Tl2HgBr4 (space group #12) / PBEsol / cell volume V: 461.1 Å³ / number of atoms in the cell: 14
cubic perovskite PbHfO3 / PBE / cell volume V (Z = 1): 71.21 Å³
Mn6IrNi (space group P4/mmm) / PBEsol / cell volume V (8 atoms): 86.62 Å³
cubic TiC / PBEsol / cell volume V (Z = 4): 79.10 Å³
Ag2SbAsSe4 (space group #74) / PET-MAD-S 1.6 (machine-learned potential) / cell volume V: 727.4 Å³ / number of atoms in the cell: 32
BaNiBiO6 (space group #149) / HSE06 / cell volume V: 136.5 Å³ / number of formula units Z: 1
cubic perovskite CsCaF3 / PET-MAD-S 1.6 (machine-learned potential) / cell volume V: 92.13 Å³ / number of formula units Z: 1
Cu3Hg2Ga3Sn4Se16 (space group P-4) / r2SCAN / cell volume V: 737.8 Å³ / number of atoms in the cell: 28 / volume per atom: 26.35 Å³
Ga2AlAs3 (space group #156) / LDA / cell volume V (6 atoms): 133.5 Å³
Lu4Ag4O9 (space group #6) / r2SCAN / cell volume V (17 atoms): 250.1 Å³
MgZn5Se3Te3 (space group P3m1) / vdW-DF-cx / cell volume V (12 atoms): 323.7 Å³
ordered W0.5Mo0.5S2 (space group #164) / vdW-DF2 / cell volume V (12 atoms): 240.3 Å³ / volume per atom: 20.02 Å³
In3Al2N3Sb2 (space group #160) / HSE06 / cell volume V (hexagonal axes): 585.1 Å³ / number of atoms in the cell: 30
La4As3P (space group #65) / r2SCAN+rVV10 / cell volume V: 464.0 Å³ / number of formula units Z: 2
Y4C7 (space group #14) / r2SCAN / cell volume V: 636.7 Å³ / number of formula units Z: 4
ZrTiV2S8 (space group #12) / HSE06+D3(BJ) / cell volume V: 437.3 Å³ / number of formula units Z: 2 / volume per atom: 18.22 Å³
cooperite (PtS) / PBEsol / cell volume V (4 atoms): 73.06 Å³ / volume per atom: 18.26 Å³
InF3 (space group #167) / PBEsol / cell volume V (hexagonal axes): 365.5 Å³ / number of atoms in the cell: 24 / volume per atom: 15.23 Å³
LuSc3In2F14 (space group #44) / r2SCAN / cell volume V: 595.2 Å³ / number of formula units Z: 2
Sr4Cu2O7 (space group C2/m) / r2SCAN / cell volume V: 358.8 Å³ / number of formula units Z: 2
Ru3Cu (space group #47) / PBEsol / cell volume V: 51.73 Å³ / number of atoms in the cell: 4
Ge5C (space group #156) / GFN1-xTB (tight binding) / cell volume V: 123.7 Å³ / number of formula units Z: 1
cubic NiP2 / r2SCAN / cell volume V (12 atoms): 161.0 Å³ / volume per atom: 13.42 Å³
La2CoAg3Si4 (space group #21) / r2SCAN (remark: not the ground state) / cell volume V (Z = 2): 378.7 Å³